Calculated properties

[PBEsol+DMFT at 600 K with U = 3.2 eV] TlMoO3 (thallium molybdenum oxide) (space group P4mm, No. 99), u: 3.2, double counting: following, kelvin: 600: magnetic ions' share of the states at the poorer edge of the gap by DMFT, taken as 0 if there is no gap or a wide band sets it = 0.0 %